First-principles data

Calculations on Co2IrZn (P4/mmm, #123) with LDA yield a net magnetic moment of 0.91 μB/atom.
With AM05, we obtain for Ti2NbTe4 (C2/m, #12) (+2.25% (001) biaxial strain) a net magnetic moment of 0.00 μB/atom.
Calculations on Co2Rh9Ir (P4/mmm, #123) with r²SCAN yield a net magnetic moment of 0.00 μB/atom.
Calculations on Pd2TiIn (Fm-3m, #225) with revTPSS yield a net magnetic moment of 0.00 μB/atom.